{"compound": "Ta2O3(SO3)2", "space_group": "P21/c, #14", "method": "r2SCAN", "C11 [GPa]": 122, "C12 [GPa]": 51.6, "C13 [GPa]": 52.9, "C22 [GPa]": 98.9, "C23 [GPa]": 57.3, "C33 [GPa]": 114}
{"compound": "C14H20N2O10", "space_group": "P-1, #2", "method": "r2SCAN+rVV10", "C44 [GPa]": 10.3, "C55 [GPa]": 12.7, "C66 [GPa]": 11.8, "C14 [GPa]": 3.2, "C15 [GPa]": -0.1, "C16 [GPa]": 5.7}